First-principles data

Within r2SCAN+rVV10, bismuth selenide chloride (BiSeCl) (P21/m, No. 11) is found to have a unit cell volume (Z = 2) of 179.2 Å³.

BaRu2O6 (P-31m, No. 162) was studied in PBEsol, where its cell volume (Z = 1) equals 130.7 Å³ and its volume per atom equals 14.52 Å³.

Mn3MoN4 (P-3m1, No. 164) was studied in r2SCAN, where its cell volume V (Z = 2) equals 153.4 Å³.

Hf8Fe3Ni (P422, No. 89) was studied in PET-OMat-S (machine-learned potential), where its unit-cell volume equals 218.2 Å³ and its number of formula units Z equals 1.

Within PBEsol, CaGeP2 (I-42d, No. 122) is found to have a volume of the unit cell of 356.4 Å³, a number of formula units Z of 4 and a volume per atom of 22.28 Å³.

TiNb3Rh6Al2 (P-3m1, No. 164) was studied in r2SCAN, where its conventional cell volume (12 atoms) equals 180.7 Å³.

BaSrCl4 (R-3m, No. 166) was studied in PBEsol, where its unit cell volume (hexagonal axes) equals 530.8 Å³ and its number of formula units Z equals 3.

BaCa2Mg (Fm-3m, No. 225) was studied in PBEsol, where its volume of the conventional unit cell equals 589.8 Å³ and its number of atoms in the cell equals 16.

FePtMn6 (P-6m2, No. 187) was studied in PBEsol, where its conventional cell volume equals 86.93 Å³ and its number of atoms in the cell equals 8.

SiGe3 (R-3m) was studied in MACE-MPA-0 (machine-learned potential), where its volume of the conventional unit cell (hexagonal axes, 24 atoms) equals 541.6 Å³.

CsFeSiO4 (F-43m, No. 216) was studied in r2SCAN, where its unit cell volume (28 atoms) equals 519.7 Å³.

Within LDA, Cd2SeTe (P3m1) is found to have a volume of the conventional unit cell of 122.2 Å³ and a number of formula units Z of 1.

LaVTaO6 (P312, No. 149) was studied in PBE, where its unit cell volume (9 atoms) equals 122.4 Å³ and its volume per atom equals 13.60 Å³.

Within r2SCAN+rVV10, MgCd3Te4 (P-43m, No. 215) is found to have a unit cell volume of 274.6 Å³ and a number of formula units Z of 1.

hexagonal perovskite Ba5Ta4O15 was studied in r2SCAN, where its unit cell volume (24 atoms) equals 345.1 Å³.

Within r2SCAN, Be2MgZnGe4N8 (Pm, No. 6) is found to have a unit cell volume of 167.0 Å³ and a number of formula units Z of 1.

MgZn2BeO4 (I-42m, No. 121) was studied in r2SCAN, where its conventional cell volume (Z = 2) equals 165.3 Å³ and its volume per atom equals 10.33 Å³.

Within r2SCAN+SOC, InAl2PSb2 (Imm2, No. 44) is found to have a cell volume V (Z = 2) of 334.9 Å³.

GaScO3 (P3m1) was studied in PBE+D3(BJ), where its cell volume V (Z = 1) equals 59.30 Å³.

CaAl2Ge2 (C2/m, No. 12) was studied in r2SCAN, where its cell volume equals 215.3 Å³, its number of atoms in the cell equals 10 and its volume per atom equals 21.53 Å³.

Si6CSnGe4 (Cm, No. 8) was studied in PBE, where its cell volume (24 atoms) equals 489.7 Å³.

GaInAsSb (P3m1, No. 156) was studied in rVV10, where its cell volume equals 365.4 Å³ and its number of formula units Z equals 3.

Within HSE06, Sc2C (P-3m1) is found to have a cell volume of 53.87 Å³, a number of atoms in the cell of 3 and a volume per atom of 17.96 Å³.

Within r2SCAN, In8Al2P8BiSb (Pm, No. 6) is found to have a unit cell volume (Z = 1) of 532.2 Å³.